Calculated properties

- Ni3PdFe (P-1): r2SCAN total spin moment 5.58 μB per formula unit
- MnCuLiO4 (Imma): r2SCAN+U total magnetic moment per formula unit 1.00 μB